First-principles data

compound & space group & case & theory & remark & result \\
\hline
BaCa$_{2}$PBi & P4mm, No. 99 & - & DFT (PBEsol) & doubtful & mean electronic dielectric constant ε$_{∞}$ 8.585; directionally averaged long-wavelength refractive index 2.930 \\
LiGaMo$_{2}$O$_{8}$ (lithium gallium molybdenum oxide) & P$\bar{1}$, No. 2 & n-type carriers & r2SCAN + spin-orbit coupling & The electrons are so heavy that they may hop rather than move in bands, which the calculation assumes & peak relaxation-time-normalized power factor at 300 K 7.8 ×10¹⁰ W/(m K² s); peak relaxation-time-normalized power factor at 600 K 9.2 ×10¹⁰ W/(m K² s); peak relaxation-time-normalized power factor at 900 K 9.8 ×10¹⁰ W/(m K² s) \\
intermetallic Ni$_{4}$Pt$_{4}$Cu & I4/mmm, No. 139 & +1.5% biaxial strain parallel to (110) & EAM (force field) & - & mean atomic volume 12.5 Å³/atom \\
InSbS & Cm & holes & r2SCAN + spin-orbit coupling & The undoped crystal's own electrons and holes change the coefficient by 10 μV/K or more up to 10¹⁸ per cm³ at 900 K, and the second set's often at heavier doping and lower temperature too. Those values hang on the gap, and on giving electrons and holes the same relaxation time. r2SCAN usually makes a gap too narrow. HSE06 gives these bands a gap of 1.22 eV & Seebeck coefficient S at T = 900 K and doping concentration 1e+18 cm⁻³ 537 μV/K; Seebeck coefficient S at T = 900 K and doping concentration 1e+19 cm⁻³ 434 μV/K; Seebeck coefficient S at T = 900 K and doping concentration 1e+20 cm⁻³ 240 μV/K; Seebeck coefficient S at T = 900 K and doping concentration 1e+21 cm⁻³ 93 μV/K \\
GaAlSb$_{2}$ (gallium aluminum antimonide) & R3m, No. 160 & Al interstitial ($\mathrm{Al_{i}}$) & HSE06 hybrid DFT & further charges may be stable & charge-state transition level (+/0) referenced to the VBM 1.05 eV; charge-state transition level (+/0) under the CBM 0.00 eV \\
CaGa$_{2}$O$_{4}$ (calcium gallate) & P2$_{1}$/m, No. 11 & - & r2SCAN meta-GGA & - & density ρ 4.90 g/cm³; cohesive energy (E$_{coh}$) 5.14 eV/atom \\
HoSI & Pmmn, No. 59 & - & r2SCAN+rVV10 & 4f levels left out & calculated energy gap 2.93 eV \\
C14H4N4F6 & P-1 & - & r2SCAN+rVV10 & - & modulus of elasticity in shear 5.5 GPa; Young's modulus E 14.7 GPa; Poisson coefficient 0.32; density ρ 1.93 g/cm³; inverse volume compressibility 13.5 GPa; universal anisotropy factor A$_{U}$ 4.3 \\
intermetallic Zr$_{3}$Rh$_{4}$ & R$\bar{3}$, No. 148 & - & r2SCAN meta-GGA & - & reflectivity at 450 nm 49 %; reflectivity at 550 nm 51 %; reflectivity at 633 nm 54 %; reflectivity at 650 nm 54 % \\
intermetallic Cr$_{12}$Al$_{17}$ & I$\bar{4}$3m, No. 217 & - & r2SCAN meta-GGA & - & partial DOS of Cr 3d states at E$_{F}$ per eV and Cr atom 0.64; partial DOS of Al 3p states at E$_{F}$ per eV and Al atom 0.26 \\
LiVFeSi (lithium vanadium iron silicide) & F$\bar{4}$3m, No. 216 & - & r2SCAN meta-GGA & - & vanadium 3d occupation number per atom 4.0; centroid of the occupied V 3d PDOS (E$_{VBM}$ = 0) -1.72 eV; iron 3d occupation number per atom 7.1; centroid of the occupied Fe 3d PDOS (E$_{VBM}$ = 0) -1.66 eV; silicon 3p occupation number per atom 3.4; centroid of the occupied Si 3p PDOS (E$_{VBM}$ = 0) -3.51 eV \\
Fd-3m HfMo2(110) on P-6m2 MoP(10-11) & - & - & r2SCAN+rVV10 & - & W$_{sep}$ 4.66 J m⁻²; shortest distance across the interface 2.31 angstrom; contact potential difference Φ(HfMo$_{2}$) − Φ(MoP) -0.547 eV \\
CoSe (cobalt(II) selenide) & R$\bar{3}$m, No. 166 & isolated sheet, 2 monolayers & rVV10 & - & energy of cleavage 0.46 J m⁻² \\
ZnSiN$_{2}$ (zinc silicon nitride) & I$\bar{4}$2d, No. 122 & - & r2SCAN meta-GGA & - & density ρ 4.922 g/cm³; ⟨d$_{NN}$⟩ 1.820 angstrom; a-axis lattice constant 4.444 angstrom; unit-cell parameter c 8.301 angstrom; average of the 4 shortest interatomic distances from the N site 1.894 angstrom \\
TmTl(100) [Pm$\bar{3}$m] grown on Ni(100) [Fm$\bar{3}$m] & - & - & r2SCAN+rVV10 & - & W$_{sep}$ 4.07 J m⁻²; shortest distance across the interface 2.35 angstrom; contact potential difference Φ(TmTl) − Φ(Ni) -1.59 eV \\
Sr$_{4}$TeSe$_{3}$ & R$\bar{3}$m, No. 166 & - & r2SCAN+D4 & - & calculated energy gap 2.16 eV \\